Simulation summary

r2SCAN gives Mg2CuAl3 (P63/mmc) a D(EF) of 0.34 per eV per atom.